First-principles data

[r²SCAN] Zn3Cs2N2S [P1]: conventional cell volume = 409.1 Å³, number of atoms in the cell = 16
[MACE-MPA-0 (machine-learned potential)] GaInZnTe2Se2 [C2]: conventional cell volume = 422.8 Å³, number of formula units Z = 2
[r²SCAN] intermetallic TaRh4 [I4/m]: conventional cell volume (Z = 2) = 144.0 Å³
[r2SCAN+rVV10] C6H8N2O3 [P-1]: conventional cell volume (38 atoms) = 342.4 Å³
[GGA-PBEsol] Co4V4Si3Ge [P-43m]: conventional cell volume = 156.0 Å³, number of atoms in the cell = 12, volume per atom = 13.00 Å³
[SOGGA] intermetallic FePt2Zn [P4/mmm]: conventional cell volume = 54.26 Å³, number of formula units Z = 1
[r²SCAN] Ba2ScCrN4 [C2/m]: conventional cell volume = 567.7 Å³, number of atoms in the cell = 32
[TM] Al2InB2As5 [Imm2]: conventional cell volume (Z = 2) = 386.6 Å³